When AgInV2O6 (No. 63) is calculated with r²SCAN, the total spin moment is 0.00 μB per formula unit.
When K2Zr5Pt4Sn3Bi2Te2 (No. 119) is calculated with r2SCAN+rVV10, the magnetic moment is 0.00 μB/formula unit.
When SrGaC3 (No. 166) is calculated with r²SCAN, the total spin moment is 0.00 μB/formula unit.
When Zn2AsBr (No. 122) is calculated with r2SCAN+rVV10, the magnetic moment is 0.00 μB/formula unit.
We ran WC on TiNiCo4 (No. 216) (remark: doubtful; another spin order may be lower) and found that its magnetic moment per formula unit is 5.41 μB.
When Ni6FeSb (No. 65) is calculated with HSE06 (remark: another spin order may be lower), the magnetic moment per formula unit is 7.21 μB.
We ran rev-vdW-DF2 on GaGeTe (R-3m) and found that its total magnetic moment is 0.00 μB/formula unit.
We ran r²SCAN on CoSn3O7 (No. 2) and found that its magnetic moment is 0.00 μB/formula unit.